Simulation summary

compound & theory & remark & result \\
\hline
amorphous H36N21Si43 (2.066 g/cm3) & r2SCAN+rVV10 & a learned potential made the glass & Young's modulus (Y) 79.084 GPa; bond length (mean) 1.978 angstrom; ΔE_form -0.306 eV per atom; pressure 1.287 GPa \\
amorphous Si0.2C0.8 (3.013 g/cm3) & r2SCAN+rVV10 & a learned potential made the glass & Young's modulus (Y) 408.967 GPa; average coordination number Z 3.743; bond length (mean) 1.692 angstrom; ΔE_form 0.569 eV per atom; pressure 6.424 GPa \\
amorphous B50H23N19Si8 (1.718 g/cm3) & r2SCAN+rVV10 & a learned potential made the glass & Young's modulus (Y) 91.707 GPa; average coordination number Z 4.288; bond length (mean) 1.723 angstrom; ΔE_form -0.287 eV per atom; pressure -1.612 GPa \\
amorphous C61H39 at 1.731 g/cm³ & r2SCAN+rVV10 & a learned potential made the glass & Young's modulus (Y) 96.949 GPa; average coordination number Z 3.266; bond length (mean) 1.440 angstrom; ΔE_form 0.162 eV per atom; pressure 4.032 GPa \\